First-principles data

Crystal & Space group & Functional & Remark & Result \\
\hline
VW$_{3}$O$_{6}$ & Pc & r²SCAN+U & - & net magnetic moment per formula unit 0.00 μB \\
BaPb$_{4}$S$_{5}$ & R$\bar{3}$m & r²SCAN+rVV10 & - & net magnetic moment 0.00 μB/formula unit \\
OsPdSb$_{6}$ & C2/m & r²SCANh & - & total magnetic moment 0.00 μB per formula unit \\
La3HfO & Pm-3m & r²SCAN+rVV10 & - & total magnetic moment 0.00 μB per formula unit \\
NbVOBr$_{5}$ & P1 & r²SCAN+rVV10 & - & total magnetic moment 3.00 μB per formula unit \\
red bronze KMo$_{3}$O$_{9}$ & C2/m & HSEsol & - & magnetic moment 0.00 μB per formula unit \\
PdPtBe$_{2}$ & Fm$\bar{3}$m & PBE & - & magnetic moment 0.00 μB per formula unit \\
MnZrS$_{3}$ & P2$_{1}$/m & PBEsol+SOC & other calculations of this phase find no net moment & net moment per formula unit 4.80 μB \\
PrCoB & P4/nmm & r²SCAN+rVV10 & 4f moments left out; the magnetic order is undecided & net magnetic moment 0.29 μB/formula unit \\
Tm$_{2}$Pt$_{2}$O$_{7}$ & Fd$\bar{3}$m & r²SCAN+rVV10 & 4f moments left out & net magnetic moment per formula unit 0.00 μB \\
SrMnSn$_{3}$ & Pm$\bar{3}$m & r2SCAN & not the ground state & total spin moment 0.00 μB/formula unit \\
Cs$_{23}$AlTh$_{12}$Se$_{36}$ & Cm & HSE06 & - & net moment 0.00 μB/formula unit \\
NbNi$_{7}$ & Fm$\bar{3}$m & MS-PBEl & another spin order may be lower & total magnetic moment 2.34 μB per formula unit \\
AlSi$_{2}$As & I$\bar{4}$2d & r2SCAN & - & net magnetic moment 0.00 μB per formula unit \\
Sc$_{6}$ReAs$_{2}$ & P$\bar{6}$2m & r2SCAN & - & net magnetic moment 0.00 μB/formula unit \\
ScMnF5 & C2/c & r2SCAN & other calculations of this phase find no net moment & magnetic moment 5.00 μB per formula unit \\